SrCuSi2O6 in I4/m by r²SCAN → volume of the conventional unit cell 532.4 Å³, number of atoms in the cell 40
Hf2C in P42/mnm by r²SCAN → volume of the conventional unit cell (Z = 2) 97.98 Å³
CaSe4Y2 in I-42d by r²SCAN+rVV10 → volume of the conventional unit cell 663.9 Å³, number of atoms in the cell 28, volume per atom 23.71 Å³
Cd3Sb2O8 in C2/m by r²SCAN → volume of the conventional unit cell (Z = 2) 355.9 Å³
MgPb2S4Zn in I-4 by PET-OMat-S (machine-learned potential) (remark: doubtful: it relaxed to a cell whose proportions differ from the given one's by over 8%) → volume of the conventional unit cell 448.4 Å³, number of formula units Z 2, volume per atom 28.03 Å³
CuIn2SbSe2 in I-4m2 by HSE06 → volume of the conventional unit cell (Z = 2) 336.6 Å³
Hf2PZr2 in P-3m1 by PBEsol → volume of the conventional unit cell (5 atoms) 103.8 Å³
AlIPo in Pmn21 by r²SCAN+rVV10 → volume of the conventional unit cell (Z = 2) 223.4 Å³
Cs4FeO6Ru in P-1 by r²SCAN+U → volume of the conventional unit cell 505.7 Å³, number of formula units Z 2
Ba2PbBr3I3 in P-62m by PBEsol → volume of the conventional unit cell (Z = 1) 304.8 Å³
Cu2MgO8P2 in P21/c by HSE06 → volume of the conventional unit cell (Z = 2) 316.7 Å³
Cd7MgO8 in P3m1 by r²SCAN → volume of the conventional unit cell 250.1 Å³, number of formula units Z 1
CFe6W6 in Fd-3m by PBE → volume of the conventional unit cell (Z = 8) 1297 Å³
GaSb3Ti2 in P-4m2 by r²SCAN → volume of the conventional unit cell 121.7 Å³, number of atoms in the cell 6
Cd2Pb4S3Se3 in C2 by SevenNet-0 (machine-learned potential) → volume of the conventional unit cell (24 atoms) 634.5 Å³, volume per atom 26.44 Å³
Ta3Sn in Pm-3n by AM05 → volume of the conventional unit cell 145.4 Å³, number of atoms in the cell 8
Al2SeSi in I-42d by HSE06 → volume of the conventional unit cell (16 atoms) 374.9 Å³
CaSiF6 in R-3 by r²SCAN → volume of the conventional unit cell (hexagonal axes, 24 atoms) 324.5 Å³
Na2O6Si2Zn in Fdd2 by r²SCAN → volume of the conventional unit cell (Z = 8) 1125 Å³, volume per atom 12.78 Å³
WTe2CrO12 in Pmm2 by PBE (remark: doubtful) → volume of the conventional unit cell 218.0 Å³, number of atoms in the cell 16, volume per atom 13.62 Å³
CaTi2SnO6 in Pmn21 by r²SCAN → volume of the conventional unit cell (Z = 2) 239.0 Å³
Ca2N5Y3Zn2 in I4/mmm by r²SCAN → volume of the conventional unit cell 361.4 Å³, number of atoms in the cell 24, volume per atom 15.06 Å³
GePbSi14 in P-42m by PBE → volume of the conventional unit cell 347.1 Å³, number of formula units Z 1, volume per atom 21.69 Å³
InLuSe2 in Amm2 by PBEsol → volume of the conventional unit cell 181.2 Å³, number of formula units Z 2
Ga4GeS4 in Pa-3 by r²SCAN+rVV10 → volume of the conventional unit cell 1498 Å³, number of formula units Z 8
SrTiNiAs2 in I-4m2 by optB86b-vdW → volume of the conventional unit cell 200.4 Å³, number of atoms in the cell 10
Co2S7 in P21/m by r²SCAN+rVV10 → volume of the conventional unit cell 322.4 Å³, number of formula units Z 2
cubic perovskite Cl3KPb by SevenNet-l3i5 (machine-learned potential) → volume of the conventional unit cell 184.8 Å³, number of formula units Z 1
CoRh6Ru in P4/mmm by r²SCAN → volume of the conventional unit cell 107.5 Å³, number of atoms in the cell 8, volume per atom 13.44 Å³
rocksalt indium monoarsenide by MACE-MPA-0 (machine-learned potential) → volume of the conventional unit cell (8 atoms) 187.1 Å³
ordered Mo0.375W0.625 in Im-3m by HSE03+SOC → volume of the conventional unit cell 251.5 Å³, number of atoms in the cell 16
ScMgRuSb in F-43m by r²SCAN → volume of the conventional unit cell 279.5 Å³, number of formula units Z 4